According to r²SCAN+rVV10 shifted to the HSE06 gap, RbSrBrCl₂ (P4/mbm, no. 127) has a no(589 nm) of 1.64 and a real part of the refractive index for E ∥ c at 589 nm of 1.66.
According to r²SCAN, Ca₂Ni₃Sn₅ (Cmc2₁, no. 36) has a first-neighbor distance r(Ni–Sn) of 2.53 angstrom, a first-neighbor distance r(Ca–Ni) of 2.83 angstrom and a first-neighbor distance r(Ca–Sn) of 3.12 angstrom.
At the r²SCAN+rVV10 level, amorphous silicon-carbon (46 at.% Si and 54 at.% C, 2.651 g/cm3) (remark: a learned potential made the glass) shows an elastic modulus of 260 GPa, an average distance between bonded atoms of 1.902 angstrom, a formation energy of 0.269 eV atom⁻¹ and a scalar pressure of -11 GPa.
According to r²SCAN+rVV10 with HSE06 band edges, monolayer MoSe2 on Ni(100) (remark: this method failed a lab check: a barrier's change between two contacts, against spectra) has an n-SBH of 0.812 eV and a p-SBH of 0.994 eV.
According to r²SCAN+rVV10, CrNbSe4S (P21/m) (at 300 K) (remark: metallic, and in good metals electrons carry most of the heat; the lattice part leaves out scattering by electrons, so may be too high) has a lattice thermal conductivity κL of 5.7 W/m·K, a lattice thermal conductivity κl in the absence of isotopic disorder of 5.9 W/m·K, a polycrystalline lattice thermal conductivity (100 nm grain size) of 3.9 W/m·K, a lattice contribution to the thermal diffusivity of 3.1 mm²/s, a constant-volume heat capacity of 1.83 MJ/(m³ K) and a heat-capacity-weighted mean anharmonic linewidth relative to frequency (%) of 0.82.
According to r²SCAN+U, RbK₂GdCr₂O₈ (C2, no. 5) has an E_hull of 73 meV/atom and a ρ of 3.96 g cm⁻³.
At the r²SCAN level, Ca₄CuIn (C2/c, no. 15) shows a mean atomic volume of 30.7 Å³/atom.
According to r²SCAN with HSE06 band edges, Ca-site Dy in Ca₂Mg₂GeSi (P4mm, no. 99) (1a site (0, 0, 0), most favorable growth conditions for the defect) has a defect formation energy at mid-gap of 0.57 eV.
According to r²SCAN, Ba2SrYO4 (P2/m) has a Ba 5d projected DOS at the Fermi level (states/eV per Ba atom) of 0.66, a Sr 4d projected DOS at the Fermi level (states/eV per Sr atom) of 0.13, an Y 4d projected DOS at the Fermi level (states/eV per Y atom) of 0.16 and an O 2p projected DOS at the Fermi level (states/eV per O atom) of 0.025.
At the r²SCAN level, the 119Sn nuclear gamma resonance (NGR) spectrum of Sr₂Pt₂Sn₃ (C2/m, no. 12) shows an average isomer shift relative to CaSnO₃ or SnO₂ of 1.95 mm/s.
At the r²SCAN+rVV10 shifted to the HSE06 gap level, monoclinic arsenic telluride shows a real part of the refractive index for E ∥ b at 589 nm of 5.32, a n (λ = 589 nm, E at 8° to c) of 5.71 and a refractive index at 589 nm nearly parallel to a* of 6.50. Experiment gives As2Te3 (phase not stated) a refractive index of 3.8 (film, wavelength 1-8 um).
According to HSE, α-gallium oxide has a theoretical minimum vertical gap between the valence and conduction bands of 4.87 eV. In the lab, Ga2O3 (R-3c) shows a smallest direct gap of 5.32 eV (corundum).
According to r²SCAN, Ti₂FePtSb₂ (I-42d, no. 122) has a compression modulus of 154 GPa.
At the r²SCAN level, La₂YGa₄ (Immm, no. 71) shows a L* of 76, a CIELAB a* of -2, a CIE 1976 b* coordinate of 2 and a C*ab of 3.
According to r²SCAN+rVV10, pilsenite (Bi₄Te₃) has a Bi 6s projected DOS at the Fermi level (states/eV per Bi atom) of 0.001, a Bi 6p projected DOS at the Fermi level (states/eV per Bi atom) of 0.024, a Te 5s projected DOS at the Fermi level (states/eV per Te atom) of 0.004 and a Te 5p projected DOS at the Fermi level (states/eV per Te atom) of 0.007.
At the r²SCAN+rVV10 level, Rb₂CeSc₂Se₆ (C2/m, no. 12) shows a dE_g/dP of 12.7 meV/GPa, a theoretical dE_g/d ln V of -0.43 eV, a theoretical V(∂Eg^dir/∂V) of -0.53 eV and a bulk modulus of 33.9 GPa.
At the r²SCAN level, hafnium disulfide (HfS₂) (R-3m, no. 166) shows a per-axis u_rms of S at T = 0 K of 4.9 pm, a per-axis u_rms of S at T = 300 K of 9.4 pm, a per-axis u_rms of Hf at T = 0 K of 3.5 pm and a per-axis u_rms of Hf at T = 300 K of 10.0 pm.
At the r²SCAN level, La2Rh4Bi3 (Cmce) shows a L* of 75, a CIELAB a* of 2, a CIE 1976 b* coordinate of 0.00 and a C*ab of 2.
According to r²SCAN, NaBa6GdZr2Ti6O24 (Cm) has a mean atomic volume of 13.2 Å³/atom.
According to r²SCAN+rVV10, Y₂Te₅ (Cmcm, no. 63) has a Λ50 at 300 K (phonon BTE, r2SCAN) of 9.5 nm and a four-phonon scattering rate of heat-carrying phonons normalized to their total rate at 300 K (Boltzmann equation, r2SCAN functional) of 10.3 %.
According to HSE, BaLa2O3 (P-3m1) has a theoretical Eg of 0.00 eV.
At the TPSSh level, In₃GaS₄ (Cm, no. 8) ((100) biaxial strain, ε∥ = +2%, ε⊥ = 0) shows a theoretical Eg of 1.26 eV.
At the HSE level, a neutral vacant Ru site in YRuIrSi₂ (I-4m2, no. 119) (25-atom host supercell) shows a N(E) within ~0.4 eV of EF of 0.304 states/eV per atom.
At the r²SCAN level, CrMnPt14 (P4/mmm) shows a first-neighbor distance r(Cr–Pt) of 2.74 angstrom, a first-neighbor distance r(Mn–Pt) of 2.74 angstrom and a nearest-neighbour spacing d(Pt–Pt) of 2.74 angstrom.
At the r²SCAN level, Hf₂PtCu₃ (P4mm, no. 99) shows a density of states at the Fermi energy including spin-orbit interaction of 0.32 per eV per atom and a cohesive energy including spin-orbit coupling of 5.26 eV atom⁻¹.
According to r²SCAN, Ir₂VAl (P4/mmm, no. 123) has an average QTAIM charge of Ir of -1.76 e, an average QTAIM charge of V of 1.27 e and an average QTAIM charge of Al of 2.24 e.
At the r²SCAN level, Hf₃Zr₃CoGa₂ (P-62m, no. 189) shows a principal component of the electric field gradient at the hafnium site of 2.30 ×10²¹ V/m², a ηQ(Hf) of 0.98, a magnitude of the Hf quadrupole coupling constant of 188 MHz, a highest Hf NQR frequency of 36.0 MHz, a principal component of the electric field gradient at the zirconium site of -8.10 ×10²¹ V/m² and a ηQ(Zr) of 0.32.
According to GGA-PBEsol, the (010) surface of BaSn2Te3 (P-1) (14.0 Å film) has a γ_surf of 0.29 J m⁻².
According to r²SCAN, SrIr2PdGa4 (R-3m) has an absorptive part of the interband relative permittivity at 0.5 eV of 53, an absorptive part of the interband relative permittivity at 0.75 eV of 27, an absorptive part of the interband relative permittivity at 1 eV of 27, an absorptive part of the interband relative permittivity at 1.25 eV of 23, an absorptive part of the interband relative permittivity at 1.5 eV of 25 and an absorptive part of the interband relative permittivity at 2 eV of 16.
According to r²SCAN, TiVWMn (F-43m, no. 216) has a theoretical Eg of 0.00 eV.
At the r²SCAN+rVV10 level, CsRb₂GaAs₂ (Ibam, no. 72) shows an E_hull of 39 meV/atom, a cohesive energy of the solid of 2.49 eV atom⁻¹ and a ρ of 4.11 g cm⁻³.
At the r²SCAN level, Cu12Zn3Ga (P4/mmm) shows an absorptive part of the interband relative permittivity at 3 eV of 8.6 and an absorptive part of the interband relative permittivity at 5 eV of 6.2.